Calculated properties

Formula	Symmetry	Theory	Result
TlCrBr2F	P4/mmm	r2SCAN+U+rVV10	E_above_hull 10 meV/atom; DOS at the Fermi level 0.08 per eV per atom; bare linear specific-heat coefficient γb 1.00 mJ/(mol K²); calculated density 6.16 g/cm3; formation energy with SOC -1.441 eV/atom
Mg2Ir3PdSn4	#115	r²SCAN	E_above_hull 235 meV/atom; E_coh 4.39 eV/atom; DOS at the Fermi level 0.39 per eV per atom; bare linear specific-heat coefficient γb 9.2 mJ/(mol K²); calculated density 9.80 g/cm3; formation energy with SOC -0.176 eV/atom
SrMg9Zn3	#12	r²SCAN	E_above_hull 12 meV/atom; E_coh 1.76 eV/atom; DOS at the Fermi level 0.36 per eV per atom; bare linear specific-heat coefficient γb 11.2 mJ/(mol K²); calculated density 2.95 g/cm3
Ho2Al	#62	r²SCAN	E_above_hull 0.0 meV/atom; DOS at the Fermi level 0.73 per eV per atom; bare linear specific-heat coefficient γb 5.13 mJ/(mol K²); calculated density 7.69 g/cm3
La2NiP2	#194	r²SCAN	E_above_hull 30 meV/atom; E_coh 5.32 eV/atom; DOS at the Fermi level 0.27 per eV per atom; bare linear specific-heat coefficient γb 3.20 mJ/(mol K²); calculated density 5.89 g/cm3
Fe4NiRh3	#139	r²SCAN	E_above_hull 63 meV/atom; E_coh 5.10 eV/atom; DOS at the Fermi level 0.71 per eV per atom; bare linear specific-heat coefficient γb 13.36 mJ/(mol K²); calculated density 9.44 g/cm3
AuSn3Sb2	#71	r2SCAN+rVV10	E_above_hull 129 meV/atom; E_coh 3.24 eV/atom; DOS at the Fermi level 0.46 per eV per atom; bare linear specific-heat coefficient γb 6.54 mJ/(mol K²); calculated density 8.59 g/cm3; formation energy with SOC 0.069 eV/atom
HfZrCO	#160	r²SCAN	E_above_hull 80 meV/atom; E_coh 7.56 eV/atom; DOS at the Fermi level 0.25 per eV per atom; bare linear specific-heat coefficient γb 2.32 mJ/(mol K²); calculated density 9.94 g/cm3; formation energy with SOC -1.932 eV/atom
Fe2CoAl	#47	r²SCAN	E_above_hull 80 meV/atom; E_coh 4.62 eV/atom; DOS at the Fermi level 0.62 per eV per atom; bare linear specific-heat coefficient γb 5.84 mJ/(mol K²); calculated density 6.96 g/cm3
Ca3Pd3Zn	Cmcm	r²SCAN	E_above_hull 2 meV/atom; E_coh 3.55 eV/atom; DOS at the Fermi level 0.35 per eV per atom; bare linear specific-heat coefficient γb 5.81 mJ/(mol K²); calculated density 5.45 g/cm3
YbMg	Pm-3m	r²SCAN	E_above_hull 2 meV/atom; E_coh 1.97 eV/atom; DOS at the Fermi level 1.16 per eV per atom; bare linear specific-heat coefficient γb 5.50 mJ/(mol K²); calculated density 5.71 g/cm3; formation energy with SOC -0.104 eV/atom
Fe3NiP2	Pmc21	r²SCAN	E_above_hull 57 meV/atom; E_coh 4.56 eV/atom; DOS at the Fermi level 0.39 per eV per atom; bare linear specific-heat coefficient γb 5.46 mJ/(mol K²); calculated density 7.29 g/cm3
Hf2NbN3	C2/m	r²SCAN	E_above_hull 73 meV/atom; E_coh 7.24 eV/atom; DOS at the Fermi level 0.33 per eV per atom; bare linear specific-heat coefficient γb 4.62 mJ/(mol K²); calculated density 12.01 g/cm3; formation energy with SOC -1.648 eV/atom
Ti3IrN	Imma	r²SCAN	E_above_hull 0.0 meV/atom; E_coh 6.50 eV/atom; DOS at the Fermi level 0.34 per eV per atom; bare linear specific-heat coefficient γb 4.05 mJ/(mol K²); calculated density 8.56 g/cm3; formation energy with SOC -1.311 eV/atom
La2Mg6In3	#189	r²SCAN	E_above_hull 72 meV/atom; E_coh 2.60 eV/atom; DOS at the Fermi level 0.54 per eV per atom; bare linear specific-heat coefficient γb 14.0 mJ/(mol K²); calculated density 4.30 g/cm3
ZrAuB	#63	r²SCAN	E_above_hull 75 meV/atom; E_coh 5.88 eV/atom; DOS at the Fermi level 0.25 per eV per atom; bare linear specific-heat coefficient γb 1.80 mJ/(mol K²); calculated density 11.47 g/cm3; formation energy with SOC -0.790 eV/atom
BaPdZrTe3	#11	r2SCAN+rVV10	E_above_hull 9 meV/atom; E_coh 4.65 eV/atom; DOS at the Fermi level 0.12 per eV per atom; bare linear specific-heat coefficient γb 1.62 mJ/(mol K²); calculated density 6.79 g/cm3; formation energy with SOC -1.278 eV/atom
Y2FeCoGe4	#38	r²SCAN	E_above_hull 78 meV/atom; E_coh 4.66 eV/atom; DOS at the Fermi level 0.50 per eV per atom; bare linear specific-heat coefficient γb 9.52 mJ/(mol K²); calculated density 6.74 g/cm3
TlSe-type InGaTe2	I4/mcm	r2SCAN+rVV10	E_above_hull 79 meV/atom; E_coh 3.02 eV/atom; DOS at the Fermi level 0.05 per eV per atom; bare linear specific-heat coefficient γb 0.44 mJ/(mol K²); calculated density 6.12 g/cm3; formation energy with SOC -0.339 eV/atom
Sr2Au6InAl	C2/m	r²SCAN	E_above_hull 91 meV/atom; E_coh 3.57 eV/atom; DOS at the Fermi level 0.41 per eV per atom; bare linear specific-heat coefficient γb 9.8 mJ/(mol K²); calculated density 10.3 g/cm3; formation energy with SOC -0.560 eV/atom
SrLaPd2	Amm2	r²SCAN	E_above_hull 28 meV/atom; E_coh 4.20 eV/atom; DOS at the Fermi level 0.61 per eV per atom; bare linear specific-heat coefficient γb 5.72 mJ/(mol K²); calculated density 6.91 g/cm3
CrCo2	#63	r²SCAN	E_above_hull 242 meV/atom; E_coh 4.07 eV/atom; DOS at the Fermi level 0.66 per eV per atom; bare linear specific-heat coefficient γb 4.68 mJ/(mol K²); calculated density 8.50 g/cm3
MgCo6Ga6	#71	r²SCAN	E_above_hull 29 meV/atom; E_coh 3.79 eV/atom; DOS at the Fermi level 0.43 per eV per atom; bare linear specific-heat coefficient γb 13.3 mJ/(mol K²); calculated density 7.61 g/cm3
Sr3SbSe4	I4/mmm	r2SCAN+rVV10	E_above_hull 102 meV/atom; E_coh 4.18 eV/atom; DOS at the Fermi level 0.11 per eV per atom; bare linear specific-heat coefficient γb 2.08 mJ/(mol K²); calculated density 4.92 g/cm3; formation energy with SOC -1.752 eV/atom
MgZr2Nb	#12	r²SCAN	E_above_hull 77 meV/atom; E_coh 4.82 eV/atom; DOS at the Fermi level 0.88 per eV per atom; bare linear specific-heat coefficient γb 8.28 mJ/(mol K²); calculated density 5.72 g/cm3
MgAg4Ga3	C2/m	r²SCAN	E_above_hull 58 meV/atom; E_coh 2.72 eV/atom; DOS at the Fermi level 0.29 per eV per atom; bare linear specific-heat coefficient γb 5.36 mJ/(mol K²); calculated density 7.99 g/cm3
Ca2NiAl4Si2	#139	r²SCAN	E_above_hull 0.0 meV/atom; E_coh 4.14 eV/atom; DOS at the Fermi level 0.32 per eV per atom; bare linear specific-heat coefficient γb 6.84 mJ/(mol K²); calculated density 3.00 g/cm3
MgV2Ir3	#123	r²SCAN	E_above_hull 22 meV/atom; E_coh 5.95 eV/atom; DOS at the Fermi level 0.56 per eV per atom; bare linear specific-heat coefficient γb 7.92 mJ/(mol K²); calculated density 13.7 g/cm3; formation energy with SOC -0.539 eV/atom
Sr3Pd2Ag	#62	r²SCAN	E_above_hull 49 meV/atom; E_coh 3.20 eV/atom; DOS at the Fermi level 0.52 per eV per atom; bare linear specific-heat coefficient γb 7.32 mJ/(mol K²); calculated density 5.55 g/cm3
VPd14Al	#123	r²SCAN	E_above_hull 27 meV/atom; E_coh 4.35 eV/atom; DOS at the Fermi level 1.08 per eV per atom; bare linear specific-heat coefficient γb 40.6 mJ/(mol K²); calculated density 11.07 g/cm3
NbV8W3	#156	r²SCAN	E_above_hull 25 meV/atom; E_coh 5.69 eV/atom; DOS at the Fermi level 0.54 per eV per atom; bare linear specific-heat coefficient γb 15.4 mJ/(mol K²); calculated density 10.16 g/cm3; formation energy with SOC -0.037 eV/atom
CaCu4Al8	I4/mmm	r²SCAN	E_above_hull 0.0 meV/atom; E_coh 3.86 eV/atom; DOS at the Fermi level 0.20 per eV per atom; bare linear specific-heat coefficient γb 6.1 mJ/(mol K²); calculated density 4.32 g/cm3